r²SCAN+rVV10 run on P-6m2 NbN (10-11)/P-3m1 TiTe2 (0001) finished: work per unit area to separate the interface into two free surfaces = 1.79 J m⁻², shortest interatomic distance across the interface = 2.83 Å, contact potential difference Φ(NbN) − Φ(TiTe2) = -1.21 eV
r²SCAN+DMFT at 600 K with a fixed double counting, paramagnetic run on Sc4FeAl3 in P4/mmm finished: paramagnetic DMFT band gap = 0.0 eV, DMFT mass enhancement = 1.03, DMFT-calculated electronic heat capacity coefficient per f.u. = 6.9 mJ/(mol K²), max. local √⟨m_z²⟩ (DMFT) = 1.58 μB, largest dynamically screened local magnetic moment along a single axis in the paramagnetic phase (DMFT) = 0.06 μB
r²SCAN+U run on LiMnPO4 in Pnma finished: formation enthalpy = -2.53 eV/atom
r²SCAN+rVV10 run on TlNdTe2 in No. 166, 300 K finished: Λ_median of heat-carrying phonons = 17 nm, median group speed of heat-conducting phonon modes = 1.4 km s⁻¹, median relaxation time of heat-carrying phonons = 11 ps
DFT-r2SCAN run on InMoF6 in R-3 (remark: the magnetic order is undecided) finished: net magnetic moment μ = 0.38 μ_B/atom
DFT-r2SCAN run on YSc2PuO8 in No. 65 finished: electron effective mass for density of states calculations = 9.7 mₑ, CB effective density of states at 300 K = 7.6e+20 cm^-3, spacing of the two lowest conduction bands in the spin channel of the CBM = 0.01 eV, effective mass (holes) = 1.4 mₑ, m*_DOS,h = 5.9 mₑ, effective density of states for holes at T = 300 K = 3.6e+20 cm^-3
DFT-HSE06 run on Ba2AuInO4 in No. 123 finished: ε∞ = 4.14, refractive index (RI) = 2.04, Δn = 0.109, reflectance in the transparent region below the gap = 0.116, electronic dipole polarizability = 18.0 Å³ per formula unit
DFT-r2SCAN run on Sc12Co6Sb in Im-3 finished: μ_0M_s = 0.031 T, degree of spin polarisation at the Fermi energy = 56 %